OFR2 predicts that the Ta-Pd compound Ta5Pd2 (I4/mmm, No. 139) has a unit cell volume of 235.8 Å³, a number of atoms in the cell of 14 and a volume per atom of 16.84 Å³.
DFT (PBE) predicts that the lithium iodide LiI (P63mc, No. 186) has a cell volume V of 133.7 Å³ and a number of atoms in the cell of 4.
r2SCAN+rVV10 gives the rubidium dysprosium chloride RbDy2Cl7 (Pnma, No. 62) a unit cell volume (40 atoms) of 1092 Å³.
r2SCAN meta-GGA predicts that the Sr-Ga-Al compound Sr4Ga3Al (Pmm2, No. 25) has a conventional cell volume of 254.6 Å³, a number of atoms in the cell of 8 and a volume per atom of 31.83 Å³.
MACE-MPA-0 (machine-learned potential) gives the La-Ni-Zn compound La2Ni2Zn (Immm, No. 71) a cell volume (Z = 2) of 206.7 Å³.
DFT (PBEsol) predicts that NiSrS2O (Cmcm, No. 63) has a unit cell volume (20 atoms) of 330.9 Å³.
r2SCAN+rVV10 predicts that mcbirneyite (V2Cu3O8) has a unit cell volume of 151.3 Å³ and a number of atoms in the cell of 13.
r2SCAN+U gives the lead nickel fluoride PbNiF4 (C2/c, No. 15) a volume of the unit cell of 321.6 Å³ and a number of atoms in the cell of 24.
r2SCAN+rVV10 predicts that In2Zn2O5 (P-3m1) has a unit cell volume (9 atoms) of 105.9 Å³.
r2SCAN+rVV10 gives the strontium arsenide Sr2As (Pnnm, No. 58) a unit cell volume (6 atoms) of 244.5 Å³.
DFT (PBEsol) predicts that spinel MoLi2O4 has a unit cell volume of 591.7 Å³ and a number of formula units Z of 8.
DFT (PBE) predicts that alpha-Ta2C (P-3m1, No. 164) has a cell volume (Z = 1) of 41.94 Å³.
PET-OMat-S+D3(BJ) (machine-learned potential) gives Ga2TeSe (P-6m2, No. 187) a unit-cell volume of 217.6 Å³ and a number of formula units Z of 2.
PET-OMAD-S (machine-learned potential) predicts that CdHg4SSe4 (Imm2, No. 44) has a unit-cell volume (20 atoms) of 558.6 Å³.
r2SCAN meta-GGA predicts that HfOTe (P4/nmm, No. 129) has a cell volume of 121.3 Å³ and a number of formula units Z of 2.
DFT (PBEsol) predicts that the Ca-Zr-Ga compound CaZrGa (P4/nmm, No. 129) has a volume of the unit cell (6 atoms) of 148.5 Å³.
DFT-LDA gives the ruthenium oxide RuO2 (P42/mnm, No. 136) a volume of the unit cell of 60.51 Å³ and a number of formula units Z of 2.
r2SCAN+rVV10 gives C15H12BrN3O (P21, No. 4) a unit cell volume of 648.3 Å³ and a number of formula units Z of 2.
r2SCAN0 predicts that Sn7S2Se2Te3 (C2/m, No. 12) has a unit-cell volume (28 atoms) of 806.7 Å³ and a volume per atom of 28.81 Å³.
r2SCAN meta-GGA gives the titanium vanadium germanide TiVGe (P4/nmm, No. 129) a unit cell volume of 89.71 Å³, a number of formula units Z of 2 and a volume per atom of 14.95 Å³.
r2SCAN meta-GGA predicts that Ba2HgP2 (Cmc21) has a cell volume (20 atoms) of 621.3 Å³.
r2SCAN+U predicts that the magnesium nickel tantalum oxide Mg2Ni2Ta2O9 (P-3c1, No. 165) has a conventional cell volume of 320.1 Å³ and a number of formula units Z of 2.
DFT (PBEsol) gives InSmTeSe (R3m, No. 160) a cell volume V (hexagonal axes, 12 atoms) of 359.7 Å³ and a volume per atom of 29.98 Å³.
r2SCAN+rVV10 predicts that AgMg3PdP3O12 (Imma, No. 74) has a unit cell volume of 881.6 Å³, a number of formula units Z of 4 and a volume per atom of 11.02 Å³.